First-principles data

rhombohedral YOF(0001) with a tetragonal AgGaS2(110) overlayer / r²SCAN+rVV10 / work of separation: 0.392 J/m² / shortest distance across: 1.87 Å / interface dipole: 1.24 eV
rhombohedral AgInO2(01-12) with a fcc Pd(111) overlayer / r²SCAN+rVV10 (remark: this method failed a lab check: work of separation) / work of separation: 1.68 J/m²
TiN(001)–V2C(110) (ζ-Fe2N type) interface / r²SCAN+rVV10 / work of separation: 3.28 J/m² / work of adhesion (at most twice the metal's surface energy): 3.28 J/m² / contact angle: 33 degrees / spacing: 1.79 Å
hexagonal AlN(11-20) with a 4H SiC(11-20) overlayer / r²SCAN+rVV10 / work of separation: 4.67 J/m² / shortest distance across: 1.82 Å / interface dipole: 1.71 eV
cubic LuRh2(111) with a tetragonal FePt(101) overlayer / r²SCAN+rVV10 / work of separation: 3.95 J/m² / shortest distance across: 2.60 Å / contact potential: -0.43 eV
Fm-3m ScS(100) on Pnma CaMnO3(010) / r²SCAN+rVV10 (remark: this method failed a lab check: work of separation) / work of separation: 5.00 J/m²
I-42d AgInSe2(110) on I-42d AgAlTe2(110) / r²SCAN+rVV10 / work of separation: 0.94 J/m² / shortest distance across: 2.40 Å / interface dipole: 0.11 eV
P42/mnm MoO2(100) on P3121 AlPO4(10-10) / r²SCAN+rVV10 (remark: this method failed a lab check: work of separation) / work of separation: 0.974 J/m²
tetragonal Zr3GeO8(101) with a hexagonal Ti(0001) overlayer / r²SCAN+rVV10 (remark: this method failed a lab check: work of separation) / work of separation: 3.21 J/m²
spinel ZnAl2S4(100) with a ferroelectric orthorhombic ZrO2(100) overlayer / r²SCAN+rVV10 / work of separation: 1.20 J/m² / shortest distance across: 1.74 Å / interface dipole: -1.24 eV
A-type Nd2O3(01-11) with a tetragonal HfO2(001) overlayer / r²SCAN+rVV10 / work of separation: 2.26 J/m² / shortest distance across: 2.00 Å / interface dipole: 1.63 eV
rock-salt LiF(100) with a fcc Au(100) overlayer / r²SCAN+rVV10 (remark: this method failed a lab check: work of separation) / work of separation: 0.465 J/m²
P-421c Pd4Se(001) on R-3 SbI3(0001) / r²SCAN+rVV10 (remark: this method failed a lab check: work of separation) / work of separation: 1.25 J/m²
2L-CuC2S2O6F6 / r²SCAN+rVV10 / work of separation: 0.170 J/m² / shear stiffness: 12.3 GPa/nm / gap between the layers' outermost nuclei: 2.38 Å
cubic GaAs(110) with a cubic PbS(100) overlayer / r²SCAN+rVV10 / work of separation: 0.393 J/m² / shortest distance across: 2.39 Å / interface dipole: -0.868 eV
Bi(0001)–MgF2(110) (rutile type) interface / r²SCAN+rVV10 (remark: this method failed a lab check: a work of adhesion's change between two substrates) / work of separation: 0.260 J/m² / work of adhesion (at most twice the metal's surface energy): 0.265 J/m² / contact angle: 98.6 degrees
Ta(110)–BaO(001) (rock salt type) interface / r²SCAN+rVV10 (remark: this method failed a lab check: a work of adhesion's change between two substrates) / work of separation: 1.52 J/m² / work of adhesion (at most twice the metal's surface energy): 1.52 J/m² / contact angle: 118 degrees
CuAu(101)–Ta3N5(011) (pseudobrookite type) interface / r²SCAN+rVV10 (remark: this method failed its lab check) / work of separation: 1.34 J/m² / work of adhesion (at most twice the metal's surface energy): 1.34 J/m² / contact angle: 93 degrees
hexagonal ZnO(11-20) with a trigonal BaSb2O6(10-12) overlayer / r²SCAN+rVV10 / work of separation: 1.31 J/m² / shortest distance across: 1.97 Å / interface dipole: -0.240 eV
β-WP2(010) with a hexagonal NbAu2(10-11) overlayer / r²SCAN+rVV10 / work of separation: 2.55 J/m² / shortest distance across: 2.37 Å / contact potential: -0.343 eV
tetragonal Y2BiO2(001) with a hexagonal SrPd5(0001) overlayer / r²SCAN+rVV10 / work of separation: 3.34 J/m² / shortest distance across: 2.67 Å / contact potential: 1.03 eV
hexagonal Cr2AlC(0001) with a C49 ZrSi2(021) overlayer / r²SCAN+rVV10 / work of separation: 4.41 J/m² / shortest distance across: 2.24 Å / contact potential: 0.16 eV
cubic YZn(100) with a tetragonal ZrSiSe(001) overlayer / r²SCAN+rVV10 / work of separation: 2.06 J/m² / shortest distance across: 2.91 Å / contact potential: 1.70 eV
orthorhombic BaMgF4(010) with a cubic BaO(100) overlayer / r²SCAN+rVV10 / work of separation: 0.470 J/m² / shortest distance across: 2.56 Å / interface dipole: -0.844 eV
cubic SnTe(100) with a cubic BaS(100) overlayer, fit 2 / r²SCAN+rVV10 / work of separation: 0.454 J/m² / shortest distance across: 2.66 Å / interface dipole: -0.904 eV
cubic TiN(100) with an orthorhombic Ag3Sn(100) overlayer / r²SCAN+rVV10 / work of separation: 1.15 J/m² / shortest distance across: 2.71 Å / contact potential: 1.68 eV
I-42d SiO2(001) on Pnma P2O5(100), fit 2 / r²SCAN+rVV10 / work of separation: 0.538 J/m² / shortest distance across: 1.59 Å / interface dipole: -1.41 eV
P21/m TaS3(10-1) on Fm-3m TiN(100) / r²SCAN+rVV10 / work of separation: 0.805 J/m² / shortest distance across: 2.48 Å / contact potential: 2.06 eV
tetragonal CuAlS2(110) with a trigonal CaCd2As2(0001) overlayer / r²SCAN+rVV10 / work of separation: 0.67 J/m² / shortest distance across: 2.47 Å / interface dipole: -0.99 eV
TiO2(100) (P42/mnm) with an aragonite-type NdBO3(011) overlayer / r²SCAN+rVV10 / work of separation: 0.590 J/m² / shortest distance across: 2.71 Å / interface dipole: -0.539 eV
rock-salt NdS(100) with a rhombohedral LaCuO3(01-12) overlayer / r²SCAN+rVV10 / work of separation: 5.24 J/m² / shortest distance across: 2.27 Å / contact potential: 4.01 eV
tetragonal AcOCl(001) with a hexagonal Ti(10-10) overlayer / r²SCAN+rVV10 (remark: this method failed a lab check: work of separation) / work of separation: 1.00 J/m²